Simulation summary

We ran r²SCAN on LiMnTe2 (I-42d) and found that its unit-cell volume is 487.5 Å³ and its number of formula units Z is 4.